Simulation summary

crystal & space group & theory & remark & result \\
\hline
Mg2CoO3 & Immm, orthorhombic & rigid-ion Morse (force field) & not the ground state & unit-cell volume (12 atoms) 114.4 Å³; volume per atom 9.535 Å³ \\
Ga6Si5 & R-3c, rhombohedral & PET-MAD-S 1.6 (machine-learned potential) & - & unit-cell volume (hexagonal axes) 1249 Å³; number of formula units Z 6; volume per atom 18.93 Å³ \\
Mn3SnAs & P-4m2, tetragonal & PBEsol & - & cell volume V (Z = 1) 92.67 Å³ \\
PbSb & P6/mmm, hexagonal & PBEsol & - & volume of the unit cell (Z = 1) 58.97 Å³ \\
Pt2Cu3 & I4/mmm, tetragonal & r2SCAN & - & volume of the unit cell (10 atoms) 130.4 Å³; volume per atom 13.04 Å³ \\
CaMgTe4 & P21/c, monoclinic & PET-OMAD-S (machine-learned potential) & - & volume of the unit cell 376.9 Å³; number of formula units Z 2; volume per atom 31.41 Å³ \\
Cu3Mn3O8 & Imm2, orthorhombic & r2SCAN+U & - & unit-cell volume 290.9 Å³; number of formula units Z 2; volume per atom 10.39 Å³ \\
NaHgSb & F-43m, cubic & r2SCAN+rVV10 & - & unit cell volume (Z = 4) 317.0 Å³; volume per atom 26.42 Å³ \\
BaFeO4 (barium ferrate) & Pnma, orthorhombic & r2SCAN & - & unit cell volume (24 atoms) 364.1 Å³ \\
La3Ni2B2N3 & I4/mmm, tetragonal & r2SCAN & - & unit cell volume 281.2 Å³; number of formula units Z 2 \\
AgSnBi & P42/mmc & r2SCAN & - & volume of the conventional unit cell 164.6 Å³; number of formula units Z 2 \\
Pd2GeSi & Pmn21 & MACE-MPA-0 (machine-learned potential) & - & volume of the conventional unit cell 124.2 Å³; number of atoms in the cell 8; volume per atom 15.52 Å³ \\